First-principles data

Formula  Symmetry  Method  DOS(EF) [per eV per atom]
tetragonal LiThPdGe2  I-4m2  r2SCAN  0.25
orthorhombic Ti3Ga2Al  Cmmm  r2SCAN  0.65
Mg9ZnGa2  P4/mmm  r2SCAN  0.36
orthorhombic Sc6SiS4  Cmcm  r2SCAN  0.55